{"formula": "MnFeCoSn", "sg": "No. 47", "case": "lattice fixed to that of MnCoRuSn", "xc": "HSE06", "remark": "doubtful", "softest optical mode frequency at q = 0 (negative if unstable) [cm⁻¹]": 50.85}
{"formula": "Fr2NaGaF6", "sg": "Fm-3m", "case": "on the lattice of Fr2NaInF6", "xc": "HSE06", "softest optical mode frequency at q = 0 (negative if unstable) [cm⁻¹]": 54.11}
{"formula": "NiAlGe", "sg": "F-43m", "case": "+2.4% uniaxial strain along [110]", "xc": "SevenNet-l3i5 (machine-learned potential)", "softest optical mode frequency at q = 0 (negative if unstable) [cm⁻¹]": 183.7}
{"formula": "Ti2InP", "sg": "P63/mmc", "xc": "HSE06", "softest optical mode frequency at q = 0 (negative if unstable) [cm⁻¹]": 65.00}